Simulation summary

Compound  Space group  Method  Result
Y$_{2}$PtZn  P2$_{1}$/m  r2SCAN  lightness (L*) 79; CIE a* 0.00; yellowness (b*) 11; chroma (C*$_{ab}$) 11
Ti$_{4}$WRu$_{5}$  P4/mmm  r2SCAN  volume-normalized absorption cross section of a small nanosphere in water (400–700 nm) 6.6 μm²/μm³; volume-normalized absorption cross section of a small nanosphere in water (700–1350 nm) 3.4 μm²/μm³
Ba$_{2}$RhAuGe  P4/nmm  r2SCAN  calculated band gap 0.0 eV
Ca$_{2}$Rh$_{4}$GeAs$_{3}$  P$\bar{4}$m2  r2SCAN  Rh–As nearest-neighbor distance 2.42 Å; Rh–Ge nearest-neighbor distance 2.46 Å; Ca–As nearest-neighbor distance 3.19 Å